Computed values

Calculations on LiMo2O9As [Pmmn, #59] with r²SCAN yield an electron mass (along b) of 1.1 m_e, an electron mass (along a) of 1.9 m_e and an electron mass (along c) of 29 m_e.

Calculations on Sr5Sn2P6 [Pbam] with r²SCAN+rVV10 yield an electron mass (along c) of 0.15 m_e, an electron mass (along b) of 0.35 m_e and an electron mass (along a) of 0.44 m_e.

Calculations on W2BiTlO8 [C2/c, #15] with r²SCAN yield an electron mass (at 17° from the normal to the ab plane) of 0.78 m_e, an electron mass (along b) of 1.4 m_e and an electron mass (at 17° from a) of 1.4 m_e.

Calculations on LiHoS2 [R-3m] with r²SCAN yield an electron mass (in the ab plane) of 0.43 m_e and an electron mass (along c) of 0.55 m_e.